Simulation summary

W3Se2S4 [P-6m2, No. 187] by r2SCAN+rVV10 → basal-plane hole effective mass 0.68 mₑ, hole effective mass along the c axis 1.6 mₑ
Cs3TlZn2Br8 [P-3m1, No. 164] by r2SCAN+rVV10 → basal-plane hole effective mass 2.3 mₑ, hole effective mass along the c axis 6.3 mₑ